Task: estimate the GGA-PBEsol result for Zn₃CdSe₄ (space group Cm).
Answer: average distance between Cd and its 4 nearest neighbours 2.596 Å and average distance between Zn and its 4 nearest neighbours 2.459 Å